Calculated properties

1. Fe2ReIn [Cmcm]: r²SCAN (remark: with most of the surface rearranged) elongation ratio of the Wulff shape 1, percentage area of the main crystallographic form in the equilibrium habit 82 %, weighted surface energy of the Wulff shape 0.51 J/m2
2. zircon scandium vanadate: r2SCAN+U elongation ratio of the Wulff shape 1.4, Wulff shape flatness 1, percentage area of the main crystallographic form in the equilibrium habit 59 %, weighted surface energy of the Wulff shape 0.69 J/m2, 5 nm particle formation energy -2.996 eV atom⁻¹, sphericity of the Wulff shape 0.863
3. CsPtGe [Cmce]: r²SCAN elongation ratio of the Wulff shape 1.01, Wulff shape flatness 3.26, percentage area of the main crystallographic form in the equilibrium habit 57.4 %, weighted surface energy of the Wulff shape 0.33 J/m2, 5 nm particle formation energy -0.363 eV atom⁻¹, sphericity of the Wulff shape 0.75
4. ZrTaN [P4/nmm]: r²SCAN elongation ratio of the Wulff shape 1, Wulff shape flatness 1.132, percentage area of the main crystallographic form in the equilibrium habit 41 %, weighted surface energy of the Wulff shape 2.08 J/m2, 5 nm particle formation energy -1.014 eV atom⁻¹, sphericity of the Wulff shape 0.87
5. silver(II) fluorosulfate [P21/c]: r2SCAN+rVV10 elongation ratio of the Wulff shape 1.04, Wulff shape flatness 1.3, percentage area of the main crystallographic form in the equilibrium habit 23 %, weighted surface energy of the Wulff shape 0.27 J/m2, 5 nm particle formation energy -1.317 eV atom⁻¹, sphericity of the Wulff shape 0.921
6. Sm2Cu2Cd [P4/mbm]: r2SCAN+rVV10 elongation ratio of the Wulff shape 1, Wulff shape flatness 1.06, percentage area of the main crystallographic form in the equilibrium habit 36 %, weighted surface energy of the Wulff shape 1.29 J/m2, sphericity of the Wulff shape 0.96, contribution of {001} to the surface area of the equilibrium crystal shape (ECS) 4 %
7. Li2HgSiSe4 [I-42m]: r2SCAN+rVV10 (remark: with most of the surface rearranged) elongation ratio of the Wulff shape 1, Wulff shape flatness 1.07, percentage area of the main crystallographic form in the equilibrium habit 52 %, weighted surface energy of the Wulff shape 0.48 J/m2, 5 nm particle formation energy -0.735 eV atom⁻¹, sphericity of the Wulff shape 0.95
8. Ba4Ir3O10 [Cmce]: r²SCAN elongation ratio of the Wulff shape 1.02, Wulff shape flatness 1.23, percentage area of the main crystallographic form in the equilibrium habit 38 %, weighted surface energy of the Wulff shape 0.87 J/m2, 5 nm particle formation energy -1.866 eV atom⁻¹, sphericity of the Wulff shape 0.93
9. Rb2LiDyBr6 [Fm-3m]: r2SCAN+rVV10 elongation ratio of the Wulff shape 1, Wulff shape flatness 1, weighted surface energy of the Wulff shape 0.25 J/m2, 5 nm particle formation energy -1.971 eV atom⁻¹, sphericity of the Wulff shape 0.95, contribution of {001} to the surface area of the equilibrium crystal shape (ECS) 19.2 %
10. B2 MgRh: r²SCAN elongation ratio of the Wulff shape 1, Wulff shape flatness 1, weighted surface energy of the Wulff shape 1.77 J/m2, 5 nm particle formation energy -0.263 eV atom⁻¹, sphericity of the Wulff shape 0.96
11. Ba2LuO4 [I4/mmm]: r²SCAN elongation ratio of the Wulff shape 1, Wulff shape flatness 1.45, weighted surface energy of the Wulff shape 0.636 J/m2, 5 nm particle formation energy -2.890 eV atom⁻¹
12. FeIrO4 [I41md]: r²SCAN elongation ratio of the Wulff shape 1.15, Wulff shape flatness 1, percentage area of the main crystallographic form in the equilibrium habit 38 %, weighted surface energy of the Wulff shape 1.37 J/m2, 5 nm particle formation energy -1.066 eV atom⁻¹, sphericity of the Wulff shape 0.939